DFT results

CeOCl [P4/nmm], at 300 K by r2SCAN+U -> phonon frequency below which 50% of the heat is carried for a grain size of 100 nm 93 cm⁻¹, phonon frequency below which 90% of the heat is carried for a grain size of 100 nm 360 cm⁻¹